First-principles data

[DFT-PBEsol] BaAgBi (P63/mmc), -3% biaxial strain in the (11-20) plane: strain along the (112̄0) plane normal = 1.902 %